Simulation summary

PBEsol run on Ti3V2Si4 (#14) finished: unit cell volume (18 atoms) = 253.7 Å³
r2SCAN+rVV10 run on NbTaO3F4 (#4) finished: unit cell volume = 230.0 Å³, number of atoms in the cell = 18
WC run on MgBaPH (#186) finished: unit cell volume (Z = 2) = 181.3 Å³
LDA run on S (#55) finished: unit cell volume = 75.87 Å³, number of atoms in the cell = 4, volume per atom = 18.97 Å³
GFN1-xTB (tight binding) run on Mo2WNbS8 (#25) finished: unit cell volume = 205.3 Å³, number of atoms in the cell = 12
r2SCAN run on In2AuBa6 (#14) finished: unit cell volume = 881.8 Å³, number of atoms in the cell = 18, volume per atom = 48.99 Å³
rev-vdW-DF2 run on arsenolite (As2O3) (Fd-3m) finished: unit cell volume = 1306 Å³, number of atoms in the cell = 80
PBEsol run on SnGeSe2 (#2) finished: unit cell volume = 190.6 Å³, number of formula units Z = 2
PET-OMat-S (machine-learned potential) run on RbYCr2O6 (P4/mmm) finished: unit cell volume (10 atoms) = 115.7 Å³
rVV10 run on C10H6Br6N2O2 (#2) finished: unit cell volume (26 atoms) = 391.7 Å³
r2SCAN run on baddeleyite-type ScOF finished: unit cell volume = 138.4 Å³, number of formula units Z = 4
PBE run on AlGa5P6 (#156) finished: unit cell volume = 250.2 Å³, number of atoms in the cell = 12
LDA run on OsNbLiSi (#216) finished: unit cell volume (16 atoms) = 216.7 Å³
MS0 run on In4N3As (Pmm2) finished: unit cell volume (Z = 1) = 146.3 Å³, volume per atom = 18.28 Å³
r2SCAN+rVV10 run on V3TaSe8 (#187) finished: unit cell volume = 251.6 Å³, number of atoms in the cell = 12
r2SCAN+rVV10 run on W2Cd2K2Te4Br3Cl3 (#2) finished: unit cell volume (32 atoms) = 922.2 Å³
r2SCAN run on ZrPdO3 (#4) finished: unit cell volume = 941.6 Å³, number of atoms in the cell = 80
MACE-MPA-0 (machine-learned potential) run on Sc3Pd7 (C2/m) finished: unit cell volume = 333.0 Å³, number of formula units Z = 2, volume per atom = 16.65 Å³
r2SCAN run on TiBi2O5 (#36) finished: unit cell volume = 496.6 Å³, number of formula units Z = 4
r2SCAN run on CuMgP2O7 (P-1) finished: unit cell volume = 248.4 Å³, number of formula units Z = 2
PBE run on Pt4MnMg (#140) finished: unit cell volume = 388.6 Å³, number of atoms in the cell = 24, volume per atom = 16.19 Å³
PET-OMat-S (machine-learned potential) run on V3Ta3Sb2 (#25) finished: unit cell volume = 136.8 Å³, number of atoms in the cell = 8, volume per atom = 17.09 Å³
HSE06 run on CsKLi2O2 (Cm) finished: unit cell volume = 218.1 Å³, number of atoms in the cell = 12
PBE run on AuAg2Cs3 (#71) finished: unit cell volume = 666.7 Å³, number of atoms in the cell = 12